Task: estimate the vdW-DF3-opt2 result for Zr4ONCl4 [P-3m1, trigonal].
Answer: unit cell volume (Z = 1) 178.1 Å³ and volume per atom 17.81 Å³

Q: What does PBE+D3 give for MgZnPI [P3m1, trigonal]?
A: The conventional cell volume is 112.0 Å³, the number of atoms in the cell is 4 and the volume per atom is 27.99 Å³.